Calculated properties

trigonal Se5 Sn6 Te1 in P-3m1 was studied in PET-OMAD-S (machine-learned potential), where its unit cell volume equals 324.2 Å³, its number of atoms in the cell equals 12 and its volume per atom equals 27.02 Å³.

Within r2SCAN, hexagonal C2 Mn2 Si1 Ta1 in P6_3/mmc is found to have a unit cell volume of 134.8 Å³ and a number of formula units Z of 2.